Computed values

Compound	Symmetry	Case	Functional	Unrelaxed formation energy [eV]	Change of net moment [μB]
Ba3Nb16O23	Cmmm	neutral Nb vacancy, site 4h at 0.33 0 0.5, Nb-rich	r2SCAN meta-GGA	3.01	0.0
MgCu2	P63/mmc, No. 194	V_Mg⁰, in the magnesium-rich limit	r2SCAN meta-GGA	1.90	0.0
GdTa7O19	P-6c2	neutral O vacancy, site 4h at 1/3 2/3 0.17, O-rich	r2SCAN meta-GGA	5.59	0.0
eta2-CuAl	C2/m, No. 12	V_Cu⁰, 4i site at (0.11, 0, 0.45), Cu-rich conditions	r2SCAN meta-GGA	1.03	0.0